Simulation summary

When Al$_2$GeTe (I-42d) is calculated with DFT (r2SCAN), the unit cell volume (Z = 4) is 428.2 Å³.
We ran r2SCAN+U on LiV$_3$O$_6$ (P1) and found that its unit cell volume is 98.10 Å³, its number of formula units Z is 1 and its volume per atom is 9.810 Å³.